Al8Mn4Ho in I4/mmm, no. 139 | r2SCAN | modulus of elasticity in shear 84.0 GPa | tensile modulus 196 GPa | Poisson ratio (ν) 0.16 | density ρ 4.99 g/cm³ | modulus of hydrostatic compression 96.8 GPa | universal anisotropy index (5G_V/GR + KV/KR − 6) 0.10
Zn6AuIrBa2 in Fm-3m, no. 225 | r2SCAN | modulus of elasticity in shear 28.5 GPa | tensile modulus 75.0 GPa | Poisson ratio (ν) 0.31 | density ρ 7.42 g/cm³ | modulus of hydrostatic compression 67.3 GPa | universal anisotropy index (5G_V/GR + KV/KR − 6) 7.5